DFT results

Q: What does DFT-r2SCAN give for Mg3 Pt2 Zn1 (Pnma)?
A: The unit cell volume is 403.0 Å³ and the number of formula units Z is 4.